Calculated properties

DFT (PBEsol) gives the (100) face of Ti2Ni2Sn intermetallic (P42/mnm) (6.7 Å slab) a surface energy of 2.11 J/m².